Calculated properties

YTi2Nb (P4/mmm) was studied in r2SCAN, where its Im ε_inter at ħω = 0.5 eV equals 68, its Im ε_inter at ħω = 0.75 eV equals 58, its Im ε_inter at ħω = 1 eV equals 48, its Im ε_inter at ħω = 1.25 eV equals 26, its Im ε_inter at ħω = 1.5 eV equals 23 and its Im ε_inter at ħω = 2 eV equals 20.

the praseodymium neodymium silicide Pr2NdSi2 (P4/mbm) was studied in r2SCAN, where its width of the hyperbolic energy window equals 0.00 eV, its CIELAB chroma equals 4, its CIELAB lightness equals 73, its color coordinate a* equals 2, its CIELAB b* equals 3 and its minimum plasma energy over polarizations equals 2.33 eV.

Within r2SCAN+U and HSE06, manganese(II) tungstate (P2/c) is found to have a static εr of 15.1. Experiment gives it a static permittivity of 14.3 (298 K, component 22, at 5 to 500 kHz).

the nickel gallium germanide Ni2Ga2Ge (P-3m1) was studied in r2SCAN, where its spectral extent of optical hyperbolicity equals 0.00 eV and its mean interband ε″ (800–2500 nm) equals 26.

Within r2SCAN+rVV10, germanium monotelluride (P3m1) is found to have a N(EF) including spin-orbit coupling of 0.11 per eV per atom.

Within r2SCAN, intermetallic YIr2Al9 (I4_1/amd) is found to have an Y 4d PDOS at EF (states/eV/Y atom) of 0.66, an Ir 5d PDOS at EF (states/eV/Ir atom) of 0.27 and an Al 3p PDOS at EF (states/eV/Al atom) of 0.21.

C14H14Cu2I2N4 (C2/c) was studied in r2SCAN+rVV10, where its I quadrupolar coupling magnitude equals 594 MHz and its highest NQR transition frequency for I equals 173 MHz.

Within r2SCAN, the palladium gold antimonide PdAuSb (I4mm) is found to have a Pd 4d PDOS at EF (states/eV/Pd atom) of 0.22, an Au 5d PDOS at EF (states/eV/Au atom) of 0.078, a Sb 5s PDOS at EF (states/eV/Sb atom) of 0.053 and a Sb 5p PDOS at EF (states/eV/Sb atom) of 0.46.

Fe2Sn(PO4)3 (R-3c) was studied in r2SCAN+U (remark: Force constants that were fitted to randomly displaced supercells do give a clearly imaginary mode, which these waves may have missed), where its u_rms,∥c(O, 298 K) equals 0.109 Å and its rms displacement of O perpendicular to c at 298 K equals 0.107 Å.

a-Al0.5Hf0.5O0.7N0.7 was studied in r2SCAN+rVV10 (remark: a learned potential made the glass; this method failed its lab check; its conductivities tend to be low), where its thermal conductivity (Allen-Feldman, 300 K) equals 0.747 W m-1 K-1 and its thermal diffusivity (300 K) equals 0.319 mm²/s.

CaIrSn (P4/nmm) was studied in r2SCAN, where its average Bader volume of Ca equals 14.7 Å3, its average Bader volume of Ir equals 23.5 Å3 and its average Bader volume of Sn equals 31.1 Å3.

Within r2SCAN+rVV10, RbTmO2 (10-14) [R-3m] with a CuAl (10-1) [C2/m] overlayer is found to have a smallest cross-interface atomic separation of 1.83 Å and an interface dipole Δ of 2.92 eV.